Simulation summary

| Formula | Space group | Case | Theory | Remark | Result |
|---|---|---|---|---|---|
| AuPuAs₂ | P4/nmm | - | DFT (r2SCAN) | - | modulus of the Pu atomic spin moment with SO coupling 4.53 μB |
| spinel Mn ferrite | - | at 600 K | r2SCAN+U | - | 3rd-order/2nd-order force ratio in percent for thermal displacements with classical statistics 24; percent 4-phonon contribution to τ⁻¹ of heat-carrying phonons 9; percentage contribution of tunneling to thermal conductivity 8 |
| 2H-WSe2 | P63/mmc | Ta on W's site next to a vacancy of W | hybrid DFT (HSE06) | Ta_W–v_W(-3) may not be converged; shallow levels aren't counted | min. stable charge state -3 e |
| InLa₂N | Cmcm | - | DFT (r2SCAN) | - | perceptual lightness L* 78; CIELAB a* (+ red, − green) -3; b* 10; chroma in the CIE L*a*b* colour space 10 |
| columbite magnesium metaniobate | - | interstitial oxygen | r2SCAN with HSE06 band edges | - | zero-phonon energy for electron capture at a centre of charge +1 3.68 eV; structural relaxation energy after a defect of charge +1 captures an electron 1.23 eV; avg. phonon energy (e⁻ capture at q = +1) 72 meV; Huang–Rhys factor (lower bound) for electron capture in the +1 charge state 17.1; classical nonradiative multiphonon (NMP) barrier for electron capture in charge state +1 1.23 eV; emission peak energy for radiative electron capture in charge state +1 2.45 eV |
| ordered Mg₀.₅Cd₀.₅S | Pna2₁ | - | DFT (PBEsol) | - | volume 23.5 Å³/atom |
| beta-gallia | C2/m | lithium–zinc complex (Liᵢ–Zn_Ga) | hybrid DFT (HSE06) | - | (2+/+) thermodynamic transition level above the valence band edge 0.38 eV; (2+/+) thermodynamic transition level below the conduction band edge 3.80 eV; (+/0) thermodynamic transition level above the valence band edge 0.52 eV; donor ionization energy (+/0) 3.67 eV |
| CaGeN2 | I-42d | - | DFT (r2SCAN) | - | theoretical E_g (direct) 3.34 eV |
| Si₀.₉₃La₀.₀₇O₁.₅₅₄N₀.₂₇₄ glass | - | - | DFT (r2SCAN) | a learned potential made the glass | ΔE_form -2.614 eV per atom |
| Ni₄Zr₃Si₄ | Immm | - | DFT (r2SCAN) | - | elastic constant C11 323 GPa; elastic constant C12 122 GPa; elastic constant C13 105 GPa; elastic constant C22 310 GPa; elastic constant C23 92.7 GPa; elastic constant C33 355 GPa |
| VMo4Ir5 | P4/mmm | (101) surface, 10.8 Å film | HISS | - | density of states N(E) averaged over approximately E_F ± 0.2 eV 0.568 states/eV per atom |
| Mn₄Sr₇O₁₅ | I4/mmm | - | r2SCAN+U | - | highest magnetic moment on any atom 2.55 μB; saturation magnetic polarisation J_s 0.00 T; energetic preference for ferromagnetism over the lowest-lying alternative ordering -58 meV per magnetic atom |